Y₂Al₂I (P6₃/mmc, hexagonal) / r²SCAN / line resistivity at 8 nm linewidth and 300 K (square cross-section, r2SCAN): 33.8 μΩ cm
B2 CuZn / anisotropic Eliashberg theory in PBEsol / anisotropic Eliashberg T_c: 0.0 K